Task: estimate the SG4 result for the point defect Cd_Y in AlB2-type YB2 (P6/mmm) (substitution level 1/8).
Answer: DOS near EF (about ±0.4 eV) 0.282 states/eV per atom

Q: What does r²SCAN give for a largely disordered LuRh/HfSiO4 gate stack (remark: a learned potential made the glass)?
A: The separated-electrode WF is 2.997 eV and the work per unit area to separate the interface without relaxation is 3.068 J/m^2.

Q: What does SevenNet-0+D3(BJ) (machine-learned potential) give for the indium gallium bismuth sulfide InGaBi2S2 (Cm) (+1.12% [001]/[010] shear strain)?
A: The strain energy per atom is -0.017 meV/atom and the shear stress σs is -0.009 GPa.

Task: estimate the r²SCAN+rVV10 result for monoclinic CsSnCl3 (011) (P2_1/c) (outermost layer Cl, subsurface Cl and 2 Cs).
Answer: calculated band gap at the surface 2.50 eV

Q: What does r²SCAN give for the barium rhodium tantalum oxide BaRhTaO6 (P312)?
A: The Rh spin moment magnitude (with SOC) is 0.91 μ_B.

Q: What does HSE06 give for a (010)-oriented surface of gallium aluminum nitride Ga2AlN3 (Imm2) (outermost layer GaN, subsurface AlN, from the bulk band edges)?
A: The VBM depth below vacuum is 6.67 eV.

Task: estimate the r²SCAN+U+rVV10 result for (VO)2F4·3H2O (C2/c).
Answer: B/G 1.76, P-wave velocity VP 4.92 km s⁻¹, shear wave velocity 2.80 km s⁻¹, average speed of sound 3.11 km s⁻¹, ΘD 442 K and κL,min 1.3 W m-1 K-1

Q: What does HSE06 with spin–orbit coupling give for electrons in the conduction band of rhodium indium tin selenide Rh3InSnSe2 (R-3m)?
A: The S (300 K, doping 1e+18 cm⁻³) is -19 μV K⁻¹, the S (300 K, doping 1e+19 cm⁻³) is -20 μV K⁻¹, the S (300 K, doping 1e+20 cm⁻³) is -22 μV K⁻¹ and the S (300 K, doping 1e+21 cm⁻³) is -30 μV K⁻¹.

Task: estimate the HSE06 result for intermetallic WNi7 (P-6m2) (remark: doubtful: the average over energy may be far from the value at the Fermi level itself, and can even change the other way).
Answer: DOS near EF (about ±0.2 eV) 0.445 states/eV per atom

Q: What does HSE06 give for Np2 O2 Sb1 (I4/mmm)?
A: The calculated bandgap energy is 0.00 eV.

Task: estimate the vdW-DF-cx result for the neutral point defect Ga_In (site 4 of 5) in indium gallium selenide In5GaSe6 (P3m1) (36-atom host supercell, chemical potentials taken from the elemental phases) (remark: doubtful: it includes the strain energy of another functional's geometry).
Answer: defect formation energy -0.13 eV

Q: What does r²SCAN give for Cr3 Ge1 N1 (P-42_1m)?
A: The color coordinate L* is 74, the a* (CIELAB colour) is 1, the colour coordinate b* is 3 and the C* value in CIELAB color space is 3.

Task: estimate the HSE06 result for Ge2 La6 S14 Zn1 (P3).
Answer: calculated smallest direct band-gap energy Eg,dir 3.00 eV and calculated E_gap with SO coupling 2.83 eV

Q: What does r²SCAN shifted to the HSE06 gap give for K2Si2O5 (Cc)?
A: The direct absorption onset at α = 1 μm⁻¹ is 6.48 eV, the calculated absorption threshold measured from the band-gap energy is 0.32 eV, the direct absorption onset at α = 10 μm⁻¹ is 8.13 eV, the α_dir(589 nm) is 0.00 per μm and the η_max of an ideal 0.5 μm thick solar cell (direct transitions only) is 0.0 %.

Q: What does r²SCAN give for intermetallic LaPd7Cu5 (Imm2)?
A: The calculated bandgap energy is 0.00 eV.

Task: estimate the r²SCAN+U result for the barium manganese titanium oxide Ba3Mn2TiO9 (P6_3/mmc).
Answer: linear pressure coefficient of Eg 27.7 meV/GPa, calculated V(dE_g/dV) -4.14 eV, calculated rate of change of the minimum vertical gap with the natural logarithm of volume -4.14 eV, d ln M/d ln V 0.45 and K 150 GPa

Q: What does r²SCAN+rVV10 give for AuSn2Te (R-3m)?
A: The enthalpy of formation is -0.16 eV/atom.

Task: estimate the r²SCAN result for the scandium iron carbide Sc3FeC4 (Immm).
Answer: shear modulus G 128 GPa and Young's modulus (Y) 308 GPa

Task: estimate the r²SCAN, with independent particles result for Li1 O5 S2 Ti2 Y2 (Immm).
Answer: extinction coefficient k of the film at 193 nm 1.97, film RI at 193 nm 2.26 and layer thickness d (OD = 3, λ = 193 nm) 53 nm

Q: What does r²SCAN give for intermetallic Sc3AgAu (Cmcm)?
A: The shear modulus G is 35.7 GPa, the Young's modulus (Y) is 94.1 GPa, the transverse contraction ratio is 0.32, the ρ is 7.06 g cm⁻³, the K is 86.1 GPa and the AU is 0.57.

Task: estimate the HSE06 with spin–orbit coupling result for Ag2 Cu1 P1 Te4 (I-4).
Answer: σa/τ (undoped, 300 K) 0.00096 ×10¹⁸ per Ω m s, σa/τ (undoped, 600 K) 0.11 ×10¹⁸ per Ω m s, σa/τ (undoped, 900 K) 0.71 ×10¹⁸ per Ω m s, intrinsic electrical conductivity in the c direction divided by the relaxation time at 300 K 0.0013 ×10¹⁸ per Ω m s, intrinsic electrical conductivity in the c direction divided by the relaxation time at 600 K 0.10 ×10¹⁸ per Ω m s and intrinsic electrical conductivity in the c direction divided by the relaxation time at 900 K 0.57 ×10¹⁸ per Ω m s

Task: estimate the r²SCAN with HSE06 band edges result for the point defect As_Si in β-MoSi2 (P6_222) (remark: further charges may be stable).
Answer: (1+/0) CTL above the VBM 0.54 eV and donor ionization energy (1+/0) 0.00 eV

Q: What does PET-OMat-S (machine-learned potential) give for Ge1 Si3 Ti1 W1 (C2)?
A: The incompressibility is 171 GPa.

Task: estimate the r²SCAN result for intermetallic YMg5Ir (Cmcm).
Answer: color coordinate L* 83, a* (CIELAB colour) 3, colour coordinate b* 2 and C* value in CIELAB color space 4

Task: estimate the Boltzmann equation in r²SCAN result for HfTiGeO6 (P21/c) (temperature: 300).
Answer: avg. lattice thermal conductivity (LTC) at 300 K with the r2SCAN meta-GGA 3.88 W m-1 K-1, 300 K lattice thermal conductivity (LTC) in the lowest-κ direction from r2SCAN Boltzmann transport calculations 3.00 W m-1 K-1, max/min LTC anisotropy at 300 K (DFT-r2SCAN + BTE) 1.67, mean relative phonon linewidth at 300 K (r2SCAN) 1.9 % and relative coherence contribution to the lattice thermal conductivity at 300 K (BTE, r2SCAN) 17.00 %

Q: What does PBEsol give for RhNi7 (Fm-3m) (-1.6% biaxial strain in the (001) plane)?
A: The DOS near EF (about ±0.2 eV) is 1.683 states/eV per atom, the spin polarization near the Fermi level is -60.86 %, the largest atomic spin magnetic moment is 0.762 μ_B, the spin-orbit-induced magnetic anisotropy energy (positive for an easy axis) is -0.014 meV/atom, the magnetocrystalline anisotropy energy density (positive for an easy axis) is -0.202 MJ/m³ and the orbital contribution to the magnetic moment of the most magnetic element is 0.045 μ_B.

Task: estimate the r²SCAN result for the palladium tin selenide Pd2SnSe3 (P-3m1).
Answer: color coordinate L* 81, a* (CIELAB colour) -2, colour coordinate b* 5 and C* value in CIELAB color space 5

Q: What does r²SCAN give for the gallium oxide Ga2O3 (Immm)?
A: The net magnetization is 0.00 μ_B/atom.

Q: What does vdW-DF2 give for Fe1 Se5 Te1 V2 (Cm) (remark: doubtful: it includes the strain energy of another functional's geometry)?
A: The enthalpy of formation is -0.32 eV/atom.

Task: estimate the r²SCAN+rVV10 with HSE06 band edges result for the D03-ordered Fe3Al (111)/rhombohedral NiBr2 (0001) interface (remark: this method failed a lab check: a barrier's change between two metals on one substrate).
Answer: barrier height ΦBn 1.05 eV and barrier height ΦBp 2.23 eV

Q: What does r²SCAN with spin–orbit coupling give for Br1 F3 (Cmc2_1)?
A: The spin splitting ΔEVB is 0.00 meV, the spin-splitting coefficient αVB is 0.06 eV Å, the conduction-band spin splitting is 51 meV and the spin-splitting parameter α of the conduction band is 0.36 eV Å.

Q: What does r²SCAN with the coupling to phonons give for intermetallic TiGa2 (I4_1/amd)?
A: The Sommerfeld constant from r2SCAN with any spin-orbit coupling correction included is 2.54 mJ/(mol K²).